First-principles data

MnPO4 (I-4, tetragonal) was studied in r2SCAN+U, where its ρ_calc equals 3.15 g/cc. When MnPO4 (purpurite, Pnma) is measured, the density is 3.4 g/cm³.